First-principles data

Compound & Symmetry & Method & Unit cell volume [Å³] & Number of formula units Z \\
\hline
TaWMo4 & Cmmm & GGA-PBEsol & 188.5 & 2 \\
ScIrO4 & P21/c & SevenNet-0 (machine-learned potential) & 276.5 & 4 \\